Simulation summary

## Pmc21 ScAlN2(100) [wurtzite (11-20)] on Pmn21 Cu2ZnSiS4(110)
r2SCAN+rVV10 results
work of separation: 1.36 J m-2
shortest nearest-neighbour distance across the interface: 1.90 Å
interface dipole (ID): -1.83 eV

## KAg₃Se₂ (space group C2/m)
DFT (r2SCAN) results
rate of change of the band gap with pressure: -6.8 meV/GPa
theoretical slope of E_g versus the natural logarithm of volume: 0.22 eV
theoretical direct band gap deformation potential ∂E_g,dir/∂ln V: -0.63 eV
modulus of hydrostatic compression: 32.1 GPa

## La₂PdCuGe₄ (space group Amm2)
DFT (r2SCAN) results
unscreened Drude plasma frequency ħω_p: 3.29 eV
minimum Drude plasma frequency over polarization directions: 2.57 eV
lowest bulk plasmon energy: 13.92 eV
LSPR quality factor −ε′/ε″ (λ = 633 nm): 0.06
percentage of solar radiation absorbed by an opaque slab: 42 %
T_vis of a 10 nm film: 27 %

## In_Si at the Ti₅Si₃(101̄1)/Si(001) interface, sheet concentration of 1.69×10¹⁴ atoms/cm²
hybrid DFT (HSE06) results
remark: another sort of site lies lower; an idealized interface; the same calculation in r2SCAN failed its lab check
Δφ_Bn, doped minus clean interface: 0.41 eV

## Mn4CrTe8 (space group C2/m)
r2SCAN+rVV10 results
μ_0M: 0.63 T
spin polarization at the Fermi level: 91 %

## Mg₆GaBi (space group Amm2)
DFT (r2SCAN) results
CIE L*: 91
colour parameter a*: 0.00
b* (CIELAB color): -1
CIELAB chroma C*: 1

## Hf₄Nb₄InSn (space group Cmmm)
mBEEF results
DOS within ~0.2 eV of E_F: 0.836 states/eV per atom

## Au₂Bi (space group Fd3̄m)
PBEsol with spin–orbit coupling results
plasma energy ħω_p: 3.9 eV
r.m.s. band velocity at the Fermi level: 0.71 ×10⁶ m/s
N(E_F) for both spins: 0.23 per eV per atom
electron-phonon coupling strength: 0.56
transport electron-phonon coupling constant: 0.57
phonon energy at which the cumulative transport electron-phonon coupling reaches half its total: 5.3 meV

## Ho5Tl3 (space group P63/mcm)
DFT (r2SCAN) results
principal EFG component V_zz at the Tl site: 39.8 ×10²¹ V/m²
Tl quadrupolar asymmetry parameter η_Q: 0.11

## V3FePt12 (space group P4/mmm)
DFT (r2SCAN) results
DOS(E_F) (with SOC): 0.90 per eV per atom
binding energy per atom relative to free atoms (SOC included): 5.47 eV atom⁻¹

## BiMnO(AsO₄) (space group P1̄), (001) slab, O-terminated, with As beneath
r2SCAN+U results
local magnetic moment of the topmost Mn atoms: 4.16 Bohr magnetons

## Ag2IF·H2O (space group P21)
r2SCAN+rVV10 results
effective mass of holes in the b direction: 0.37 m0
hole effective mass at 4° from the a* axis: 2.4 m0
m* of holes at 4° from the c-axis: 8.1 m0

## TiMn (space group Pm3̄m)
DFT (r2SCAN) results
unscreened Drude plasma frequency ħω_p: 5.01 eV
lowest bulk plasmon energy: 9.79 eV
percentage of solar radiation absorbed by an opaque slab: 44 %
T_vis of a 10 nm film: 28 %
average interband ε₂ between 800 and 2500 nm: 33

## YBi₇Mo₄O₂₄(110) surface (space group P1)
DFT (r2SCAN) results
surface energy σ: 0.58 J m-2

## Sc₄CuC₂Sb (space group P6̄m2)
DFT (r2SCAN) results
ρλ along the worst axis: 166 ×10⁻¹⁶ Ω m²
transport spin polarization P_t: -6 %

## Rb₂BiSbO₄ (space group C2), uniaxial [100] strain of +3%
RS-DDH+SOC results
theoretical minimum vertical band gap: 3.806 eV

## RbErO₂(101̄4) [R3̄m]/PbTi₃O₇(001) [P2₁/m] heterostructure
r2SCAN+rVV10 with HSE06 band edges results
remark: 4f levels left out
valence-band offset (RbErO₂ minus PbTi₃O₇): -0.966 eV
conduction-band offset (RbErO₂ minus PbTi₃O₇): 0.837 eV

## Cs3PtO4 (space group I4/mmm)
DFT (r2SCAN) results
principal EFG component V_zz at the O site: -8.78 ×10²¹ V/m²
O quadrupolar asymmetry parameter η_Q: 0.06
magnitude of C_Q(O): 5.43 MHz
highest-frequency O NQR line: 1.63 MHz

## Sc₆Ga₂C (space group P4/mmm)
DFT (r2SCAN) results
μ_0M: 0.12 T
spin polarization at the Fermi level: 66 %

## Cu(110)/GaS monolayer junction
r2SCAN+rVV10 results
unrelaxed work of adhesion: 0.746 J m-2
vertical separation d_z at the interface: 2.181 Å
WF of the contact: 4.469 eV
vacuum level (VL) shift due to the added sheet: -0.384 eV

## 4Hc-tantalum diselenide
r2SCAN+rVV10 results
bulk modulus K: 46 GPa
lab value: TaSe2 (phase not stated): bulk modulus = 44 GPa

## CsVBr₃ (space group P6₃/mmc)
r2SCAN+U+rVV10 results
V–Br nearest-neighbor distance: 2.64 Å
Cs–Br nearest-neighbor distance: 3.77 Å

## C₈H₈O₂ (space group P2₁/c), Cl on the O site, at (0.11, 0.05, 0.87) on a 4e lattice site
r2SCAN+rVV10 with HSE06 band edges results
remark: further charges may be stable
E(+1/0) - E_VBM: 2.06 eV
donor ionization energy (+1/0): 1.63 eV

## lithium orthotellurate (space group R3̄), p-type conduction
HSE06 with spin–orbit coupling results
Seebeck coefficient α for a doping density of 1e+18/cm³ at 900 K: 875 μV K⁻¹
Seebeck coefficient α for a doping density of 1e+19/cm³ at 900 K: 677 μV K⁻¹
Seebeck coefficient α for a doping density of 1e+20/cm³ at 900 K: 478 μV K⁻¹
Seebeck coefficient α for a doping density of 1e+21/cm³ at 900 K: 278 μV K⁻¹